First-principles data

1. α-titanium nitride bromide (Pmmn, orthorhombic), conduction electrons: HSE06 + SOC S at carrier concentration 1e+18 cm⁻³ and T = 900 K -582 uV/K, S at carrier concentration 1e+19 cm⁻³ and T = 900 K -384 uV/K, S at carrier concentration 1e+20 cm⁻³ and T = 900 K -187 uV/K, S at carrier concentration 1e+21 cm⁻³ and T = 900 K -39 uV/K
2. Ca2Sb (I4/mmm, tetragonal), holes: r2SCAN + SOC (remark: The undoped crystal's own electrons and holes change the coefficient by 10 μV/K or more up to 10²⁰ per cm³ at 300 K, up to 10²¹ at 600 K and up to 10²¹ at 900 K, and the second set's often at heavier doping and lower temperature too. Those values, of which some even have their sign reversed, hang on the gap, and on giving electrons and holes the same relaxation time. r2SCAN usually makes a gap too narrow. HSE06 gives these bands a gap of 0.43 eV) S at carrier concentration 1e+18 cm⁻³ and T = 900 K -84 uV/K, S at carrier concentration 1e+19 cm⁻³ and T = 900 K -82 uV/K, S at carrier concentration 1e+20 cm⁻³ and T = 900 K -61 uV/K, S at carrier concentration 1e+21 cm⁻³ and T = 900 K 85 uV/K
3. SrCa2Te3 (Immm), holes: r2SCAN + SOC S at carrier concentration 1e+18 cm⁻³ and T = 900 K 603 uV/K, S at carrier concentration 1e+19 cm⁻³ and T = 900 K 405 uV/K, S at carrier concentration 1e+20 cm⁻³ and T = 900 K 216 uV/K, S at carrier concentration 1e+21 cm⁻³ and T = 900 K 76 uV/K
4. Hf7ZrO16 (P-1, triclinic), conduction electrons: HSE06 hybrid DFT S at carrier concentration 1e+18 cm⁻³ and T = 900 K -706 uV/K, S at carrier concentration 1e+19 cm⁻³ and T = 900 K -508 uV/K, S at carrier concentration 1e+20 cm⁻³ and T = 900 K -311 uV/K, S at carrier concentration 1e+21 cm⁻³ and T = 900 K -122 uV/K
5. C15 Laves phase BaPd2, holes: r2SCAN + SOC (remark: The undoped crystal's own electrons and holes change the coefficient by 10 μV/K or more up to 10²⁰ per cm³ at 300 K, up to 10²⁰ at 600 K and up to 10²¹ at 900 K, and the second set's often at heavier doping and lower temperature too. Those values, of which some even have their sign reversed, hang on the overlap, and on giving electrons and holes the same relaxation time. HSE06 gives these bands no gap) S at carrier concentration 1e+18 cm⁻³ and T = 900 K -47 uV/K, S at carrier concentration 1e+19 cm⁻³ and T = 900 K -47 uV/K, S at carrier concentration 1e+20 cm⁻³ and T = 900 K -43 uV/K, S at carrier concentration 1e+21 cm⁻³ and T = 900 K 15 uV/K
6. K2NaGaAs2 (Ibam, orthorhombic), conduction electrons: HSE06 + SOC S at carrier concentration 1e+18 cm⁻³ and T = 900 K -574 uV/K, S at carrier concentration 1e+19 cm⁻³ and T = 900 K -387 uV/K, S at carrier concentration 1e+20 cm⁻³ and T = 900 K -246 uV/K, S at carrier concentration 1e+21 cm⁻³ and T = 900 K -133 uV/K
7. SrGa2O(BO3)2 (R32, rhombohedral), holes: HSE06 + SOC (remark: The holes are so heavy that they may hop rather than move in bands, which the calculation assumes) S at carrier concentration 1e+18 cm⁻³ and T = 900 K 855 uV/K, S at carrier concentration 1e+19 cm⁻³ and T = 900 K 657 uV/K, S at carrier concentration 1e+20 cm⁻³ and T = 900 K 458 uV/K, S at carrier concentration 1e+21 cm⁻³ and T = 900 K 257 uV/K
8. Cu2ZnTiS4 (I-42m, tetragonal), conduction electrons: HSE06 + SOC S at carrier concentration 1e+18 cm⁻³ and T = 900 K -715 uV/K, S at carrier concentration 1e+19 cm⁻³ and T = 900 K -517 uV/K, S at carrier concentration 1e+20 cm⁻³ and T = 900 K -321 uV/K, S at carrier concentration 1e+21 cm⁻³ and T = 900 K -142 uV/K
9. La2ZnPdO6 (P21/c, monoclinic), conduction electrons: r2SCAN + SOC S at carrier concentration 1e+18 cm⁻³ and T = 900 K -762 uV/K, S at carrier concentration 1e+19 cm⁻³ and T = 900 K -564 uV/K, S at carrier concentration 1e+20 cm⁻³ and T = 900 K -366 uV/K, S at carrier concentration 1e+21 cm⁻³ and T = 900 K -174 uV/K
10. InSiSe3 (P-31m), electrons: HSE06 + SOC S at carrier concentration 1e+18 cm⁻³ and T = 900 K -429 uV/K, S at carrier concentration 1e+19 cm⁻³ and T = 900 K -246 uV/K, S at carrier concentration 1e+20 cm⁻³ and T = 900 K -145 uV/K
11. Be2SnSiP4 (I-4, tetragonal), conduction electrons: HSE06 + SOC S at carrier concentration 1e+18 cm⁻³ and T = 900 K -614 uV/K, S at carrier concentration 1e+19 cm⁻³ and T = 900 K -420 uV/K, S at carrier concentration 1e+20 cm⁻³ and T = 900 K -247 uV/K, S at carrier concentration 1e+21 cm⁻³ and T = 900 K -112 uV/K
12. Er2O2Se (P-3m1), holes: r2SCAN + SOC S at carrier concentration 1e+18 cm⁻³ and T = 900 K 641 uV/K, S at carrier concentration 1e+19 cm⁻³ and T = 900 K 444 uV/K, S at carrier concentration 1e+20 cm⁻³ and T = 900 K 252 uV/K, S at carrier concentration 1e+21 cm⁻³ and T = 900 K 105 uV/K
13. AlVMoO7 (Pnma, orthorhombic), conduction electrons: r2SCAN + SOC S at carrier concentration 1e+18 cm⁻³ and T = 900 K -763 uV/K, S at carrier concentration 1e+19 cm⁻³ and T = 900 K -565 uV/K, S at carrier concentration 1e+20 cm⁻³ and T = 900 K -365 uV/K, S at carrier concentration 1e+21 cm⁻³ and T = 900 K -158 uV/K
14. hafnia (Pca21, orthorhombic), holes: r2SCAN + SOC S at carrier concentration 1e+18 cm⁻³ and T = 900 K 835 uV/K, S at carrier concentration 1e+19 cm⁻³ and T = 900 K 637 uV/K, S at carrier concentration 1e+20 cm⁻³ and T = 900 K 440 uV/K, S at carrier concentration 1e+21 cm⁻³ and T = 900 K 250 uV/K
15. Ge2As2Se5 (P-3m1), holes: r2SCAN + SOC (remark: The undoped crystal's own electrons and holes change the coefficient by 10 μV/K or more up to 10¹⁹ per cm³ at 600 K and up to 10¹⁹ at 900 K, and the second set's often at heavier doping and lower temperature too. Those values hang on the gap, and on giving electrons and holes the same relaxation time. r2SCAN usually makes a gap too narrow. HSE06 gives these bands a gap of 0.70 eV) S at carrier concentration 1e+19 cm⁻³ and T = 900 K 196 uV/K, S at carrier concentration 1e+20 cm⁻³ and T = 900 K 308 uV/K, S at carrier concentration 1e+21 cm⁻³ and T = 900 K 132 uV/K
16. CaBi6O4(PO4)4 (P-1, triclinic), holes: r2SCAN + SOC S at carrier concentration 1e+18 cm⁻³ and T = 900 K 805 uV/K, S at carrier concentration 1e+19 cm⁻³ and T = 900 K 607 uV/K, S at carrier concentration 1e+20 cm⁻³ and T = 900 K 408 uV/K, S at carrier concentration 1e+21 cm⁻³ and T = 900 K 211 uV/K